- B19′ NiTi, +2.4% shear strain between [100] and [010]: DFT (r2SCAN) mean distance to the nearest neighbour 2.491 Å, shortest distance from Ti to its first shell of neighbours 2.491 Å, longest distance from Ti to its first shell of neighbours 2.579 Å
- MgScTi (space group P4/nmm), on the lattice of MgScZr: DFT (r2SCAN) mean distance to the nearest neighbour 3.091 Å, mean distance from the Ti site to its 12 nearest neighbours 3.091 Å
- (001) LaSbO4 surface (space group C2/c), 4.1 Å film: hybrid DFT (HSE06) mean distance to the nearest neighbour 2.030 Å, distance between the film's outermost nuclei 2.401 Å, shortest distance between two atoms 1.940 Å
- (100) Mn2Zr2CGe2 surface (space group I4/mmm), 7.6 Å film: DFT (r2SCAN) mean distance to the nearest neighbour 2.271 Å, distance between the film's outermost nuclei 6.418 Å, shortest distance between two atoms 1.978 Å
- Ge (space group P43212), +3% biaxial strain in the (100) plane, other dimensions held: hybrid DFT (HSE06) mean distance to the nearest neighbour 2.501 Å, shortest distance from Ge to its first shell of neighbours 2.501 Å, longest distance from Ge to its first shell of neighbours 2.559 Å
- Mg2Cd3S4Se (space group R3m), +1.5% biaxial strain in the (10-10) plane, other dimensions held: hybrid DFT (HSE06) mean distance to the nearest neighbour 2.536 Å, shortest distance from S to its first shell of neighbours 2.478 Å, longest distance from S to its first shell of neighbours 2.580 Å
- In2PBi (space group I-42d), on the lattice of In2AsBi: DFT (r2SCAN) mean distance to the nearest neighbour 2.712 Å, mean distance from the P site to its 4 nearest neighbours 2.633 Å
- BaScGeF (space group P4/nmm), on the lattice of BaScSiF: DFT (r2SCAN) mean distance to the nearest neighbour 2.700 Å, mean distance from the Ge site to its 4 nearest neighbours 2.719 Å